First-principles data

At the r2SCAN level, Ba5Au2O8 [I4/mmm] shows a unit-cell volume (Z = 2) of 526.0 Å³. According to vdW-DF3-opt2, Nb5Si3 [I4/mcm] has a unit-cell volume (32 atoms) of 513.3 Å³ and a volume per atom of 16.04 Å³. According to r2SCAN, Ag4TeS5 [I4/m] has a unit-cell volume of 388.2 Å³ and a number of formula units Z of 2. According to PBEsol, GaP [P4_2/mnm] has a unit-cell volume (8 atoms) of 169.9 Å³ and a volume per atom of 21.23 Å³. According to PBEsol, ScVO3 [Pnma] has a unit-cell volume (Z = 4) of 198.8 Å³. At the HSE06 level, MgGeSbAs [I2_12_12_1] shows a unit-cell volume of 444.0 Å³ and a number of formula units Z of 4. At the r2SCAN level, LiTaO3 [R-3c] shows a unit-cell volume (hexagonal axes, 30 atoms) of 319.2 Å³. According to HSE06, Sr2MoH2 [Fmmm] has a unit-cell volume (Z = 4) of 485.0 Å³.